{"compound": "Si2GeSn", "space_group": "R3m", "system": "at 4 GPa", "method": "r2SCAN", "volumetric change [%]": -4.863}
{"compound": "Fe2CoPd3Ni2", "space_group": "R3m", "system": "at 6 GPa", "method": "r2SCAN", "volumetric change [%]": -2.963}